Computed values

[PBEsol] Ga3Al2P4N (R3m): frequency of the lowest Γ-point optical mode (negative values denote imaginary frequencies) = 57.89 cm-1
[r2SCAN+U] Y2V2O7 (P-1): calculated Eg (direct) = 0.83 eV, calculated band gap including spin-orbit coupling = 0.77 eV
[HSE06+SOC] AgAuTe (C2/m): undoped electrical conductivity over relaxation time at 300 K = 78 ×10¹⁸ per Ω m s, undoped electrical conductivity over relaxation time at 600 K = 79 ×10¹⁸ per Ω m s, undoped electrical conductivity over relaxation time at 900 K = 81 ×10¹⁸ per Ω m s
[r2SCAN+U] MgV8(PO4)12 (P1): magnetization = 0.084 T
[r2SCAN+rVV10] Cs2NaInBr6 (Fm-3m): calculated E_gap = 2.47 eV
[r²SCAN] VRhGa (P6_3/mmc): ρλ along the worst axis = 44.2 ×10⁻¹⁶ Ω m²
[r2SCAN+rVV10] amorphous 68.4ZnO–31.6Ga2O3 (mol%) (remark: a learned potential made the glass): harmonic vibrational heat capacity per unit mass at 500 K = 0.575 J g⁻¹ K⁻¹, harmonic vibrational heat capacity per unit mass at 600 K = 0.593 J g⁻¹ K⁻¹
[PBEsol] Y2Si3O3N4 (P-42_1m): modulus of rigidity (G) = 96 GPa, Young's modulus of elasticity = 241 GPa
[r2SCAN+rVV10] Ti2GeO6 (Ibam): net spin moment = 0.00 μ_B/atom
[r²SCAN] AuCr4S8 (F-43m): ħω_p = 2.07 eV, r.m.s. Fermi speed = 2.60 ×10⁵ m/s, product of electrical resistivity ρ and carrier mean free path λ = 35.0 ×10⁻¹⁶ Ω m², transport spin polarization Pt = 11 %
[r2SCAN+rVV10] C18H14O (P-1): C–H nearest-neighbor distance = 1.08 Å, C–O nearest-neighbor distance = 1.23 Å, minimum C–C interatomic distance = 1.36 Å
[r2SCAN+rVV10 shifted to the HSE06 gap] NH4NaS (R-3m): photon energy hν at the 1 per micron onset of direct absorption = 4.36 eV, calculated blueshift of the absorption onset from the bandgap = 0.25 eV, photon energy hν at the 10 per micron onset of direct absorption = 4.87 eV, absorption coefficient at 589 nm from direct transitions = 0.00 per μm, theoretical maximum power conversion efficiency of a 0.5 μm thick solar cell from direct absorption = 0.0 %